- Ni2CoMg5O8 in P4/mmm, tetragonal: GGA-PBEsol (remark: not the ground state) volume of the unit cell 145.7 Å³, number of atoms in the cell 16, volume per atom 9.107 Å³
- W2S3Te in R3m: rev-vdW-DF2 volume of the conventional unit cell (hexagonal axes) 354.2 Å³, number of formula units Z 3
- TaAlSr2O6 in P4/mmm, tetragonal: PET-MAD-S 1.6 (machine-learned potential) volume of the conventional unit cell (Z = 1) 119.8 Å³
- Hg2SiO4 in Fddd, orthorhombic: r²SCAN cell volume V 799.7 Å³, number of atoms in the cell 56
- beta-quartz GeO2 in P6222, hexagonal: SevenNet-0 (machine-learned potential) volume of the conventional unit cell 150.9 Å³, number of atoms in the cell 9, volume per atom 16.77 Å³
- ZrOS in P213, cubic: r²SCAN conventional cell volume (Z = 4) 187.4 Å³
- Ti4ZnIn3 in P4/mmm: r²SCAN unit cell volume (8 atoms) 145.4 Å³
- WMoS4 in R3m: optB88-vdW unit cell volume (hexagonal axes) 329.3 Å³, number of formula units Z 3
- Pd5AuP in P4/mmm: GGA-PBEsol cell volume 104.6 Å³, number of formula units Z 1, volume per atom 14.95 Å³
- Nb3CsSb5 in P6/mmm, hexagonal: GGA-PBE unit cell volume 283.8 Å³, number of atoms in the cell 9
- PdHfSi in C2/m, monoclinic: GGA-PBEsol cell volume (12 atoms) 190.2 Å³
- Ba2N in R-3m, rhombohedral: GGA-PBEsol conventional cell volume (hexagonal axes) 302.2 Å³, number of atoms in the cell 9
- Mg9Zn2O11HF in P21/m, monoclinic: r2SCAN+rVV10 conventional cell volume 446.9 Å³, number of formula units Z 2
- La2Ni2Ag in Cmmm: r2SCAN+rVV10 cell volume (10 atoms) 215.2 Å³, volume per atom 21.52 Å³
- TaVS5 in I4mm: GGA-PBE unit-cell volume 446.2 Å³, number of atoms in the cell 14
- RuK2Br4Cl2 in C2/m, monoclinic: r2SCAN+rVV10 unit-cell volume 503.1 Å³, number of atoms in the cell 18, volume per atom 27.95 Å³
- Ge2H6Zn in P21/c, monoclinic: rVV10 volume of the conventional unit cell 246.7 Å³, number of formula units Z 2
- CuNi3Fe2 in P4/mmm, tetragonal: GGA-PBEsol unit-cell volume 64.58 Å³, number of atoms in the cell 6
- Ag2MgSiTe4 in I-4: r2SCAN+rVV10 conventional cell volume 491.8 Å³, number of atoms in the cell 16, volume per atom 30.74 Å³
- ZnHfN2 in R-3m: HSE unit cell volume (hexagonal axes) 132.8 Å³, number of atoms in the cell 12
- PdBe11Se12 in P321, trigonal: r²SCAN conventional cell volume 1298 Å³, number of atoms in the cell 72
- TiW2S5Te in Cm, monoclinic: GFN1-xTB (tight binding) (remark: doubtful: it relaxed to a cell whose proportions differ from the given one's by over 8%) unit cell volume (Z = 2) 310.3 Å³
- Ca2SbH in P4/nmm, tetragonal: PET-OMat-S (machine-learned potential) volume of the conventional unit cell 184.6 Å³, number of atoms in the cell 8
- alpha-Na3SbS4: r2SCAN+D3(BJ)-ATM unit-cell volume 362.3 Å³, number of formula units Z 2